Calculated properties

1. Sc₃Se₂S in Immm, under uniaxial strain of -1% in the [001] direction: MS0 volume 19.7 Å³/atom
2. U3Sb2Te in P-3m1: r2SCAN+rVV10 volume 31.0 Å³/atom
3. ScAgAl in Amm2: HSE06 volume 19.0 Å³/atom
4. Y2ScPtAu2In3 in Amm2: r2SCAN volume 21.7 Å³/atom